Simulation summary

crystal; space group; theory; result
Hf5Al3 intermetallic; P63/mcm, No. 193; r2SCAN meta-GGA; "volume of the conventional unit cell 321.9 Å³; number of formula units Z 2; volume per atom 20.12 Å³"
CSe2; Pbcn, No. 60; rev-vdW-DF2; "unit-cell volume 348.7 Å³; number of atoms in the cell 12"
MgTaZn2 intermetallic; Fm-3m, No. 225; GGA-PBEsol; "cell volume V (Z = 4) 254.6 Å³; volume per atom 15.91 Å³"
LaRhCu4; Cmmm; r2SCAN meta-GGA; "conventional cell volume 187.3 Å³; number of atoms in the cell 12"
cesium lead fluoride Cs2PbF6; P-3m1, No. 164; DFT-LDA; "volume of the unit cell (9 atoms) 160.8 Å³; volume per atom 17.87 Å³"
yttrium iridium iron boride YIrFeB2; I-4m2, No. 119; r2SCAN meta-GGA; unit cell volume (Z = 2) 133.2 Å³
Cu4Zn2SiGeSe8; Amm2, No. 38; GGA-PBEsol; "unit cell volume 676.5 Å³; number of formula units Z 2"
calcium indium germanide CaInGe; C2/m, No. 12; SevenNet-0 (machine-learned potential); cell volume (Z = 4) 302.2 Å³